Calculations on Zn$_2$MgO$_3$ (Cmc2$_1$) with DD-r2SCANH with spin-orbit coupling yield a DD-r2SCANH minimum direct gap minus fundamental gap of 0.00 eV.
With HSE06, we obtain for HfGa$_2$MgO$_6$ (R3) ([11$\bar{2}$0] axis strained by +2.4%, remaining dimensions unchanged) a theoretical smallest direct gap of 5.211 eV.